DFT results

crystal	space group	case	functional	remark	result
ordered In0.5Ga0.5S(203) surface	Cmc21, no. 36	-	r2SCAN+rVV10	perhaps lowered by a distortion	surface energy 0.69 J m⁻²
Ba4Mg3Ag	P4/mmm	-	r²SCAN	-	Ba 5d PDOS at EF (states/eV/Ba atom) 1.26; Ag 4d PDOS at EF (states/eV/Ag atom) 0.035
Gd2USe5	Pnma, no. 62	-	r²SCAN	-	Gd-site μ_spin magnitude (incl. SOC) 6.98 Bohr magnetons; U-site μ_spin magnitude (incl. SOC) 1.82 Bohr magnetons
Cu2P7	C2/m, no. 12	copper vacancy (V_Cu), most favourable growth environment for this defect, position 4i, (x, y, z) = (0.38, 0, 0.21)	r2SCAN with HSE06 band edges	-	formation energy ΔEf with the Fermi level at the center of the bandgap 0.45 eV
Pr2ThS5	Pnma, no. 62	-	r²SCAN	-	mean Bader basin volume V_Bader of Pr 19.6 Å3; mean Bader basin volume V_Bader of Th 19.9 Å3; mean Bader basin volume V_Bader of S 26.6 Å3
Na4InNp3S8	R-3m, no. 166	-	r²SCAN	-	net magnetization 0.74 μB per atom
NaTlCu2F8	I422, no. 97	-	HSE	-	calculated band gap Eg 4.31 eV
ZnSTe (6.25% Te)/ZnSSe (43.75% Se) heterojunction on a (001) Hg0.1875Zn0.8125S substrate	-	-	HSE06 + SOC	-	Ec(second layer) - Ec(first layer) -0.004 eV; Ev(first layer) - Ev(second layer) 0.005 eV; calculated bandgap of the first layer 2.816 eV; calculated bandgap of the second layer 2.817 eV
NaLi2AuO2	Pnnm, no. 58	-	r2SCAN shifted to the HSE06 gap + SOC	-	E_onset (direct absorption, α = 1/μm) 3.85 eV; calculated blueshift of the absorption onset from the bandgap 0.36 eV; E_onset (direct absorption, α = 10/μm) 4.02 eV; absorption coefficient at 589 nm from direct transitions 0.00 per μm; ideal solar cell efficiency for a 0.5 μm thick absorber with direct absorption only 0.2 %
ScInGeBr6	P312	-	r2SCAN+rVV10	-	electric field gradient (EFG) Vzz at scandium nuclei -0.23 ×10²¹ V/m²; Sc quadrupolar asymmetry parameter ηQ 0.00; size of the Sc NMR quadrupolar coupling CQ 1.22 MHz; highest pure quadrupole resonance frequency of scandium 0.262 MHz; electric field gradient (EFG) Vzz at indium nuclei -0.58 ×10²¹ V/m²; In quadrupolar asymmetry parameter ηQ 0.00
Cr3NiSb4	P-3m1, no. 164	-	r2SCAN + SOC	-	magnetic hardness parameter √(K/(μ₀M_s²)) 2.18; theoretical maximum energy product 20 kJ/m³; spin magnetisation 0.32 T
AgAuZnGa	F-43m, no. 216	-	r²SCAN	-	ħω_p (intraband, unscreened) 7.66 eV; lowest-energy plasmon 11.62 eV; plasmonic figure of merit −ε′/ε″ at 633 nm 0.67; percentage of solar radiation absorbed by an opaque slab 25 %; daylight transmittance of a 10 nm film 16 %; absorptive part ε2 of the interband dielectric function averaged from 800 to 2500 nm 37